Simulation summary

r²SCAN+D3(BJ) gives SnTiZr2S2Se6 [No. 8] (2 + 2 superlattice) an avg. distance from Sn to its 6 NNs of 2.664 Å and an avg. distance from Ti to its 6 NNs of 2.542 Å.